{"compound": "KSb4O6I", "space_group": "P6/mmm", "method": "r2SCAN shifted to the HSE06 gap", "long-wavelength index of refraction": 2.03, "optical dielectric constant": 4.10, "real refractive index (589 nm)": 2.11, "long-wavelength Δn": 0.169, "birefringence at 589 nm": 0.206, "constringence": 15}
{"compound": "Rb2LiYSb2", "space_group": "#72", "method": "r2SCAN+rVV10 shifted to the HSE06 gap", "long-wavelength index of refraction": 2.54, "optical dielectric constant": 6.46, "real refractive index (589 nm)": 3.26, "long-wavelength Δn": 0.200, "birefringence at 589 nm": 0.878, "photon energy at which the direct absorption coefficient reaches 1 μm⁻¹ [eV]": 2.12}
{"compound": "Sr5MnFe4O10", "space_group": "#69", "method": "r2SCAN+U shifted to the HSE06 gap", "long-wavelength index of refraction": 2.24, "optical dielectric constant": 5.01, "real refractive index (589 nm)": 2.22, "long-wavelength Δn": 0.299, "birefringence at 589 nm": 0.246, "photon energy at which the direct absorption coefficient reaches 1 μm⁻¹ [eV]": 1.66}
{"compound": "RbKTl2O2", "space_group": "Cm", "method": "r2SCAN shifted to the HSE06 gap", "long-wavelength index of refraction": 2.16, "optical dielectric constant": 4.67, "real refractive index (589 nm)": 2.34, "long-wavelength Δn": 0.070, "birefringence at 589 nm": 0.059, "photon energy at which the direct absorption coefficient reaches 1 μm⁻¹ [eV]": 2.58}
{"compound": "BaPdRhO6", "space_group": "#149", "method": "r2SCAN shifted to the HSE06 gap", "long-wavelength index of refraction": 3.01, "optical dielectric constant": 9.08, "real refractive index (589 nm)": 1.28, "long-wavelength Δn": 0.511, "birefringence at 589 nm": 1.377, "photon energy at which the direct absorption coefficient reaches 1 μm⁻¹ [eV]": 1.22}
{"compound": "BiTa7O19", "space_group": "P6322", "method": "r2SCAN shifted to the HSE06 gap", "long-wavelength index of refraction": 2.24, "optical dielectric constant": 5.00, "real refractive index (589 nm)": 2.31, "long-wavelength Δn": 0.040, "birefringence at 589 nm": 0.047, "constringence": 24}
{"compound": "Hg2OCl", "space_group": "C2/c", "method": "r2SCAN+rVV10 shifted to the HSE06 gap", "long-wavelength index of refraction": 2.26, "optical dielectric constant": 5.11, "real refractive index (589 nm)": 2.40, "long-wavelength Δn": 0.422, "birefringence at 589 nm": 0.526, "constringence": 11, "experiment": "refractive index = 2.64 (terlinguaite, at 589 nm, biaxial crystal)"}
{"compound": "LaTiNbO6", "space_group": "#163", "method": "r2SCAN shifted to the HSE06 gap", "long-wavelength index of refraction": 2.11, "optical dielectric constant": 4.46, "real refractive index (589 nm)": 2.17, "long-wavelength Δn": 0.086, "birefringence at 589 nm": 0.095, "constringence": 28}
{"compound": "Li2PbSnCl6", "space_group": "#146", "method": "r2SCAN+rVV10 shifted to the HSE06 gap", "long-wavelength index of refraction": 2.00, "optical dielectric constant": 4.00, "real refractive index (589 nm)": 2.06, "long-wavelength Δn": 0.024, "birefringence at 589 nm": 0.029, "constringence": 21}
{"compound": "TlCr3O8", "space_group": "#12", "method": "r2SCAN+U shifted to the HSE06 gap", "long-wavelength index of refraction": 2.21, "optical dielectric constant": 4.88, "real refractive index (589 nm)": 2.35, "long-wavelength Δn": 0.077, "birefringence at 589 nm": 0.123, "constringence": 10}
{"compound": "ThPoO", "space_group": "#129", "method": "r2SCAN+rVV10 shifted to the HSE06 gap", "long-wavelength index of refraction": 3.07, "optical dielectric constant": 9.41, "real refractive index (589 nm)": 3.46, "long-wavelength Δn": 0.361, "birefringence at 589 nm": 0.413, "photon energy at which the direct absorption coefficient reaches 1 μm⁻¹ [eV]": 1.33}
{"compound": "Sr3Lu2O5Br2", "space_group": "#139", "method": "r2SCAN shifted to the HSE06 gap", "long-wavelength index of refraction": 1.88, "optical dielectric constant": 3.53, "real refractive index (589 nm)": 1.91, "long-wavelength Δn": 0.013, "birefringence at 589 nm": 0.014, "constringence": 41}
{"compound": "Rb2NiPt2O6", "space_group": "#12", "method": "r2SCAN+U shifted to the HSE06 gap", "long-wavelength index of refraction": 2.15, "optical dielectric constant": 4.61, "real refractive index (589 nm)": 2.23, "long-wavelength Δn": 0.281, "birefringence at 589 nm": 0.326, "constringence": 19}
{"compound": "KMg2AlF8", "space_group": "#12", "method": "r2SCAN shifted to the HSE06 gap", "long-wavelength index of refraction": 1.35, "optical dielectric constant": 1.83, "real refractive index (589 nm)": 1.36, "long-wavelength Δn": 0.011, "birefringence at 589 nm": 0.012, "constringence": 120}
{"compound": "Li4Ra3P4", "space_group": "#71", "method": "r2SCAN shifted to the HSE06 gap", "long-wavelength index of refraction": 2.74, "optical dielectric constant": 7.49, "real refractive index (589 nm)": 3.14, "long-wavelength Δn": 0.106, "birefringence at 589 nm": 0.135, "photon energy at which the direct absorption coefficient reaches 1 μm⁻¹ [eV]": 1.84}
{"compound": "MgB2O(OH)6", "space_group": "#86", "method": "r2SCAN shifted to the HSE06 gap", "long-wavelength index of refraction": 1.55, "optical dielectric constant": 2.41, "real refractive index (589 nm)": 1.56, "long-wavelength Δn": 0.004, "birefringence at 589 nm": 0.004, "constringence": 98, "experiment": "MgB2O(OH)6 (pinnoite, P42): size of the birefringence = 0.01 (single crystal, at 589 nm); MgB2O(OH)6 (pinnoite, P42): refractive index = 1.565 (at 589 nm, single tabulated value)"}